DFT results

Compound, Symmetry, Case, Functional, Remark, Result
Y3ScP4, Pm-3m, -, r²SCAN, -, magnetic moment per atom 0.00 Bohr magnetons per atom
CaPbBr4, "C2/m, No. 12", -, r2SCAN+rVV10, -, electric field gradient Vzz at Ca 0.73 ×10²¹ V/m²; asymmetry parameter of the electric field gradient at Ca 0.11; absolute value of eQV_zz/h at the calcium nucleus 0.723 MHz; highest nuclear quadrupole resonance frequency of calcium 0.155 MHz; electric field gradient Vzz at Pb 6.68 ×10²¹ V/m²; asymmetry parameter of the electric field gradient at Pb 0.27
GdPdP, "P6_3/mmc, No. 194", -, r²SCAN, -, L* (CIELAB colour) 73; CIELAB a* 3; b* value 8; C*ab 8
BaCuSeF, "P4/nmm, No. 129", holes, r2SCAN + spin-orbit coupling, -, peak thermoelectric power factor per relaxation time at room temperature 10 ×10¹⁰ W/(m K² s); peak thermoelectric power factor per relaxation time at 600 K 24 ×10¹⁰ W/(m K² s); peak thermoelectric power factor per relaxation time at 900 K 34 ×10¹⁰ W/(m K² s)
SrLaMgTaO6, "Pc, No. 7", -, r²SCAN, -, Kurtz–Perry effective second-harmonic generation coefficient dKP 2.24 pm/V; maximum second-order NLO coefficient d for co-polarized fundamental and SH waves 3.24 pm/V; Miller δ 0.070 pm/V
Ba7Sr6Hg(O2)14(032) surface, "P-1, No. 2", -, r²SCAN, -, surface ionisation energy 4.52 eV
Sr2La3Co4FeO15, "R3m, No. 160", -, r2SCAN+U, -, electric field gradient Vzz at Fe 0.03 ×10²¹ V/m²
Ta3VFe4P4, "Pm, No. 6", -, GGA-PBEsol, -, DOS near EF (about ±0.4 eV) 0.557 states/eV per atom; alloy formation enthalpy from the Pnma parent compounds VFeP and TaFeP 4.263 meV atom⁻¹
Cu2SiS3(010)/AlSb(110), -, -, r2SCAN+rVV10, -, work of separation per unit area 0.66 J/m²; shortest nearest-neighbor distance across the interface 2.37 Å; interface dipole 0.67 eV
A-La2O3, -, v_La-Ge_La, HSE, Ge_La–v_La can rearrange into a lower defect, binding energy of the complex (positive = bound) for Fermi level in the middle of the gap 0.79 eV
olivine-type Ca2SiS4, -, "Si_i, optimal growth conditions for forming the defect", r2SCAN with HSE06 band edges, -, defect formation energy E^f for a mid-gap Fermi level 3.21 eV
BaAg5, "P6/mmm, No. 191", -, r²SCAN, -, intensity reflection coefficient at 450 nm 62 %; intensity reflection coefficient at 550 nm 72 %; intensity reflection coefficient at 633 nm 74 %; intensity reflection coefficient at 650 nm 74 %